Simulation summary

Calculations on a native Sc interstitial in Sc₁₁Nb₃O₂₄ in P1, No. 1 with r2SCAN with HSE06 band edges yield a PL band width W(300 K) for hole capture by the +2 state of 0.67 eV.
With r2SCAN with HSE06 band edges, we obtain for a Mn dopant on a Te site in TeO₂ in Fdd2, No. 43 a PL band width W(300 K) for hole capture by the -2 state of 0.67 eV.
With r2SCAN with HSE06 band edges, we obtain for a Si antisite on the N site in BaSi₇N₁₀ in Pc, No. 7 (2a (0.22, 0.16, 0.34)) (remark: further charges may be stable) a PL band width W(300 K) for hole capture by the -1 state of 0.55 eV.
With r2SCAN with HSE06 band edges, we obtain for a Cl dopant on an O site in zircon-type LuVO₄ (remark: further charges may be stable) a PL band width W(300 K) for hole capture by the 0 state of 0.66 eV.
With r2SCAN with HSE06 band edges, we obtain for a Co dopant on a Mg site in MgO in Fm3̄m, No. 225 a PL band width W(300 K) for hole capture by the -1 state of 0.76 eV.
Calculations on a Cd vacancy in Mg₂Cd₂Te₃Se in C2, No. 5 with r2SCAN+rVV10 with HSE06 band edges (remark: further charges may be stable) yield a photoluminescence linewidth at room temperature for recombination of a conduction-band electron with the defect in charge state -1 of 0.35 eV.
Calculations on an interstitial H atom in W₂O₃(PO₄)₂ in Pnma, No. 62 with r2SCAN with HSE06 band edges (remark: further charges may be stable) yield a PL band width W(300 K) for hole capture by the 0 state of 0.64 eV.
Calculations on a Se vacancy in La₄Si₂O₇Se₃ in I4₁/amd, No. 141 (4a (0, 0.75, 0.12)) with r2SCAN with HSE06 band edges (remark: further charges may be stable) yield a PL band width W(300 K) for hole capture by the +1 state of 0.49 eV.
With r2SCAN+rVV10 with HSE06 band edges, we obtain for a Re dopant on a W site in WMoS₄ in Amm2, No. 38 a PL band width W(300 K) for hole capture by the 0 state of 0.25 eV.
With r2SCAN with HSE06 band edges, we obtain for a P dopant on a N site in beta-Ge₃N₄ (Wyckoff position 6h (0.33, 0.3, 0.25)) a photoluminescence linewidth at room temperature for recombination of a conduction-band electron with the defect in charge state +1 of 0.58 eV.
With r2SCAN+rVV10 with HSE06 band edges, we obtain for a Te vacancy in La₂MgZnTe₅ in Cmc2₁, No. 36 (4a (0, 0.29, 0.02)) (remark: further charges may be stable) a PL band width W(300 K) for hole capture by the +1 state of 0.30 eV.
With r2SCAN with HSE06 band edges, we obtain for a N vacancy in gamma-Si₃N₄ a photoluminescence linewidth at room temperature for recombination of a conduction-band electron with the defect in charge state +2 of 0.70 eV.